Computed values

formula	space group	case	functional	result
Y2IrIn8	P4/mmm	-	r2SCAN	hull distance 0.0 meV atom⁻¹; cohesive energy 3.64 eV per atom; density of states at the Fermi energy 0.36 per eV per atom; bare Sommerfeld coefficient 9.2 mJ/(mol K²); D<sub>calc</sub> 8.27 g cm⁻³; formation energy per atom including spin-orbit coupling -0.503 eV per atom
GaRhCaSr	R3m, rhombohedral	-	r2SCAN+rVV10	hull distance 60 meV atom⁻¹; cohesive energy 3.75 eV per atom; density of states at the Fermi energy 0.68 per eV per atom; bare Sommerfeld coefficient 6.36 mJ/(mol K²); D<sub>calc</sub> 4.14 g cm⁻³
Dy<sub>4</sub>B<sub>6</sub>O<sub>15</sub>	C2/c, monoclinic	-	r2SCAN	vibrational entropy at 50 K 22 J/(mol K); vibrational entropy at 100 K 82 J/(mol K); vibrational entropy at 200 K 215 J/(mol K); vibrational entropy at 298 K 340 J/(mol K); vibrational entropy at 600 K 655 J/(mol K); vibrational entropy at 1000 K 940 J/(mol K)
Al<sub>2</sub>Ti<sub>6</sub>O	P-3m1, trigonal	-	PBEsol+DMFT	Sommerfeld coefficient γ 24.525 mJ/(mol K²)
La2Ni2AsSb	Amm2	-	PBEsol+DMFT	Sommerfeld coefficient γ 7.026 mJ/(mol K²)
Ag<sub>2</sub>SrBa<sub>4</sub>	P2<sub>1</sub>/m, monoclinic	-	r2SCAN	hull distance 57 meV atom⁻¹; cohesive energy 2.35 eV per atom; density of states at the Fermi energy 0.91 per eV per atom; bare Sommerfeld coefficient 14.98 mJ/(mol K²); D<sub>calc</sub> 4.20 g cm⁻³
In<sub>2</sub>Ag<sub>2</sub>Pd<sub>2</sub>ZrHf	P-4m2, tetragonal	-	r2SCAN	hull distance 45 meV atom⁻¹; cohesive energy 4.29 eV per atom; density of states at the Fermi energy 0.36 per eV per atom; bare Sommerfeld coefficient 6.88 mJ/(mol K²); D<sub>calc</sub> 10.51 g cm⁻³; formation energy per atom including spin-orbit coupling -0.444 eV per atom
Ru<sub>2</sub>NiSc<sub>3</sub>	Cmmm, orthorhombic	-	r2SCAN	hull distance 0.0 meV atom⁻¹; cohesive energy 5.48 eV per atom; density of states at the Fermi energy 0.44 per eV per atom; bare Sommerfeld coefficient 6.24 mJ/(mol K²); D<sub>calc</sub> 6.83 g cm⁻³
TaPt6Cu5	Cmmm	-	r2SCAN	hull distance 0.0 meV atom⁻¹; cohesive energy 5.51 eV per atom; density of states at the Fermi energy 0.33 per eV per atom; bare Sommerfeld coefficient 9.4 mJ/(mol K²); D<sub>calc</sub> 16.56 g cm⁻³; formation energy per atom including spin-orbit coupling -0.365 eV per atom
GaCo<sub>2</sub>Ge	Fm-3m, cubic	+2.25% uniaxial strain along [111], other dimensions held	PBEsol+DMFT	Sommerfeld coefficient γ 27.900 mJ/(mol K²)
Y5Ge3C	P63/mcm	-	r2SCAN	hull distance 34 meV atom⁻¹; cohesive energy 5.29 eV per atom; density of states at the Fermi energy 0.70 per eV per atom; bare Sommerfeld coefficient 14.85 mJ/(mol K²); D<sub>calc</sub> 5.52 g cm⁻³
AuAs<sub>2</sub>	Pa-3, cubic	-	r2SCAN	hull distance 41 meV atom⁻¹; cohesive energy 3.05 eV per atom; density of states at the Fermi energy 0.45 per eV per atom; bare Sommerfeld coefficient 3.21 mJ/(mol K²); D<sub>calc</sub> 9.42 g cm⁻³; formation energy per atom including spin-orbit coupling -0.018 eV per atom